Simulation summary

Formula & Space group & Functional & Remark & Result \\
\hline
monoclinic Hf2O3S & P21/c & r2SCAN & - & total magnetic moment 0.00 μB/formula unit \\
rhombohedral LaAuS & R-3m & r2SCAN+rVV10 & - & magnetic moment 0.00 μB/formula unit \\
monoclinic GdCd4O(BO3)3 & Cm & HSE06 & in its own antiferromagnetic order & net magnetic moment 0.00 μB per formula unit \\
rhombohedral Cs2Mg4Cd13 & R3m & r2SCAN & - & total magnetic moment 0.00 μB/formula unit \\